## monoclinic In3AlS6 (Cm)
rVV10 results
lowest Γ-point phonon frequency excluding acoustic modes (imaginary reported as negative): -42.52 cm-1

## wurtzite GaN (P63mc), Mg on Ga's site next to interstitial H
HSE results
pair binding energy for Mg_Ga^{-} + H_i^{+} -> (Mg_Ga-H_i)^{0} (positive means attraction): 1.02 eV

## Ag (111) in contact with ε-TaN-type TaN (10−11)
r2SCAN+rVV10 results
W_sep: 2.03 J m-2
min(W_sep, 2γ_metal): 2.03 J m-2
Young's contact angle: 50.5 degrees
interfacial distance: 1.88 Å

## SiO2 (100) (P41212)/hexagonal WSe2 (0001) interface, coincidence cell 2
r2SCAN+rVV10 results
d_min (film–substrate): 2.60 Å